monoclinic CsVOCl$_4$ [C2] / r2SCAN meta-GGA / orientationally averaged electronic relative permittivity ε$_r$,∞ 3.073 / isotropically averaged refractive index n(λ → ∞) 1.753
Ba2Cu(BO3)2 [C2/m] / r2SCAN meta-GGA / B$_0$ 73 GPa
cubic Ti$_6$PtIn(110) surface [Fm-3m] / r2SCAN meta-GGA / surface energy 1.9 J/m^2
1T-TaSe$_2$/1L arsenene junction / r2SCAN+rVV10 / unrelaxed W$_{sep}$ 0.288 J/m^2 / sheet-to-surface distance 3.285 angstrom / WF of the contact 4.840 eV
orthorhombic La$_2$Fe$_2$S$_5$ [Cmc2$_1$], absolute temperature 300 K / r2SCAN meta-GGA / lattice component of thermal conductivity (κ$_l$) 0.82 W/m·K / lattice thermal conductivity without isotope scattering 0.82 W/m·K / κ$_{ph}$ with boundary scattering for 100 nm grains 0.73 W/m·K / phononic thermal diffusivity 0.44 mm²/s / volumetric specific heat at constant volume 1.86 MJ/(m³ K) / heat-capacity-weighted anharmonic linewidth (% of frequency) 6.4
monoclinic In$_3$NpCl$_6$ [P2$_1$/c] / r2SCAN+U / energy above the hull (EAH) 45 meV per atom / density ρ 4.05 g/cm^3
monoclinic CuMnP$_2$S$_6$ [C2] / r2SCAN+rVV10 / single-crystal elastic constant C46 -2.8 GPa
4H-SiC [P63mc], interstitial Ni / r2SCAN with HSE06 band edges (remark: further charges may be stable) / zero-phonon line (ZPL) for electron capture at q = +1 2.44 eV / Franck-Condon shift d$_{FC}$ for capture of an electron by a center of charge +1 0.29 eV / ⟨ħω⟩ (e⁻ capture, initial q = +1) 93 meV / lower bound on the Huang–Rhys factor S for electron capture in charge state +1 3.1 / classical activation energy for non-radiative electron capture by a centre of charge +1 4.06 eV / emission peak energy for radiative electron capture in charge state +1 2.16 eV
monoclinic CaAu$_7$In$_2$Si$_2$ [C2/m] / r2SCAN meta-GGA / per-atom electron population of the occupied Au(5d) states 9.7 / centre of gravity of the occupied Au 5d states with respect to the Fermi energy -5.01 eV / per-atom electron population of the occupied In(5s) states 1.5 / centre of gravity of the occupied In 5s states with respect to the Fermi energy -5.18 eV / per-atom electron population of the occupied In(5p) states 2.0 / centre of gravity of the occupied In 5p states with respect to the Fermi energy -3.50 eV
monoclinic barium thiocyanate [C2/c] / r2SCAN meta-GGA / conduction-band effective mass 2.20 m₀
SrSnS2F [P4/nmm] / DFT (PBEsol) / calculated band gap 0.0 eV
orthorhombic RbF·H$_2$O [Pnma] / r2SCAN meta-GGA / single-crystal elastic constant C11 29.9 GPa / single-crystal elastic constant C12 14.1 GPa / single-crystal elastic constant C13 19.7 GPa / single-crystal elastic constant C22 41.9 GPa / single-crystal elastic constant C23 14.6 GPa / single-crystal elastic constant C33 34.0 GPa
tetragonal Ca$_2$ZnBiN [P4/mmm] / r2SCAN meta-GGA / single-crystal elastic constant C11 117 GPa / single-crystal elastic constant C12 18.2 GPa / single-crystal elastic constant C13 52.6 GPa / single-crystal elastic constant C33 127 GPa / single-crystal elastic constant C44 59.5 GPa / single-crystal elastic constant C66 39.3 GPa
monoclinic Mo$_2$O$_3$(PO$_4$)$_2$ [P2$_1$/m] / r2SCAN meta-GGA / conduction-band density-of-states effective mass 10 m₀ / effective conduction band density of states (300 K) 7.9e+20 cm⁻³ / energy separation to the next conduction band 0.16 eV / effective mass of holes 3.6 m₀ / valence-band density-of-states effective mass 6.1 m₀ / valence band effective density of states N$_v$ at 300 K 3.8e+20 cm⁻³
trigonal VMo$_2$Se$_4$Te$_2$ [P3m1] / r2SCAN+rVV10 / ΔE$_f$ -0.6 eV/atom
trigonal Ca$_3$TeS$_2$ [P-3m1] / HSE06 with spin–orbit coupling / intrinsic a-axis conductivity normalised by the relaxation time τ at 900 K 0.00019 ×10¹⁸ per Ω m s / intrinsic c-axis conductivity per unit relaxation time (σ$_c$/τ) at T = 900 K 0.00010 ×10¹⁸ per Ω m s